DFT (r2SCAN) run on Sc2HfP3 in C2/m finished: states at the Fermi level per eV per atom of its element (Sc 3d) = 0.33, states at the Fermi level per eV per atom of its element (Hf 5d) = 0.47, states at the Fermi level per eV per atom of its element (P 3p) = 0.086
TASK run on S in Cmcm, at a pressure of 6 GPa finished: mean electron mass = 0.48 m_e